Calculated properties

Within r2SCAN+U, tetragonal Cd7 Cu16 Ni1 O32 (I-4) (remark: the magnetic order is undecided) is found to have a magnetic moment of 0.04 Bohr magnetons per atom.